Crystal  Space group  Case  Theory  Remark  Magnetic-ion share of the DMFT DOS at the gap edge where that share is smaller (0 if gapless or if a wide band sets the gap) [%]  Electronic heat capacity coefficient by DMFT [mJ/(mol K²)]
Ti3VNi2  Fd-3m  double counting: fixed, bands: pbesol, kelvin: 600  PBEsol+DMFT at 600 K with a fixed double counting  -  0.00  25.2
Cr4GaGeC2  P-6m2  double counting: fixed, bands: pbesol, kelvin: 600  PBEsol+DMFT at 600 K with a fixed double counting  -  0.00  32
Co3NiIn6  Cm  double counting: fixed, bands: pbesol, kelvin: 600  PBEsol+DMFT at 600 K with a fixed double counting  -  0.00  38
L12 trinickel silicide (Ni3Si)  -  -  PBEsol+DMFT at 600 K with a fixed double counting  -  0.00  7.2
HfFeAl  Cmcm  double counting: fixed, bands: pbesol, kelvin: 600  PBEsol+DMFT at 600 K with a fixed double counting  -  0.00  16.8
ZrTi3CrMn3Fe4  Pm  double counting: fixed, bands: pbesol, kelvin: 600  PBEsol+DMFT at 600 K with a fixed double counting  -  0.00  91
Y2Ti3Ni  R-3m  double counting: fixed, bands: pbesol, kelvin: 600  PBEsol+DMFT at 600 K with a fixed double counting  -  0.00  36
NiV2S4  C2/m  -  PBEsol+DMFT at 600 K with a fixed double counting  -  0.00  42.7
ErNiGeSi2  Cmmm  -  r2SCAN+DMFT at 600 K with a fixed double counting  4f levels left out  0.00  2.75
V9InSn2  Cmcm  -  PBEsol+DMFT at 600 K with a fixed double counting  -  0.00  43
Ni2Al2Si  P3m1  double counting: fixed, bands: pbesol, kelvin: 600  PBEsol+DMFT at 600 K with a fixed double counting  -  0.00  2.5
Fe2Sn13  P-1  -  r2SCAN+DMFT at 600 K with a fixed double counting  -  0.00  21